Simulation summary

LDA (VWN) run on CoMg2Li9O3 (space group P-3m1, trigonal) (remark: another spin order may be lower) finished: magnetic moment per formula unit = 1.05 μB
r2SCAN run on Ti2Y2LiO5S2 (space group Immm, orthorhombic) finished: total spin moment = 0.79 μB/formula unit
r2SCAN+U run on molybdic oxide (MoO3) (space group Ama2, orthorhombic) finished: net moment = 0.00 μB/formula unit
PBEsol run on CdMnGe2As4 (space group I-4, tetragonal) (remark: another spin order may be lower) finished: magnetic moment = 4.79 μB per formula unit